Computed values

Compound, Symmetry, Theory, Remark, Result
AcN, Fm-3m, r²SCAN+rVV10, -, magnetic moment 0.00 μB/formula unit
L12 Ni3Pd, Pm-3m, r²SCAN, -, net magnetisation per formula unit 2.77 μB
LiNbO3-type ZnTiO3, R3c, r²SCAN, -, net moment per formula unit 0.00 μB
Fe4AlGaO8, F-43m, r²SCAN, another spin order may be lower, total magnetic moment 18.00 μB/formula unit
TiFeCoNi, Pmmm, r²SCAN, -, net magnetic moment 2.81 μB/formula unit
RbKMn2Cl6, Cmmm, r²SCAN+rVV10, another spin order may be lower, total spin moment 10.0 μB per formula unit
SnPo, Fm-3m, r²SCAN+rVV10, -, net magnetic moment 0.00 μB/formula unit
CdBeS2, P4_12_12, r²SCAN+rVV10, -, magnetic moment 0.00 μB per formula unit